Calculated properties

NaLi4Mg4Zn5BeAl5Te20 [I-4] was studied in derived from HSE06, and from the study of doping limits (r2SCAN, against HSE06's band edges), where its energy span from the hole-doping limit to the electron-doping limit equals 0.58 eV.
Within derived from HSE06, and from the study of doping limits (r2SCAN+rVV10, against HSE06's band edges), ScSbS3 [Pnma] is found to have an energy span from the hole-doping limit to the electron-doping limit of 1.28 eV.